monoclinic Ga2 O1 Y6 in P21/c by DFT (r2SCAN) → (ρλ)_max (worst transport axis) 85.1 ×10⁻¹⁶ Ω m², transport spin polarisation 94 %
LaCo4Ga6 in P-6m2 by DFT (r2SCAN) → (ρλ)_max (worst transport axis) 29.9 ×10⁻¹⁶ Ω m²
Y2TaRu3 in Cmmm by DFT (r2SCAN) → (ρλ)_max (worst transport axis) 18.7 ×10⁻¹⁶ Ω m²
orthorhombic Al4 Co1 Y1 in Pmma by DFT (r2SCAN) → (ρλ)_max (worst transport axis) 42.9 ×10⁻¹⁶ Ω m²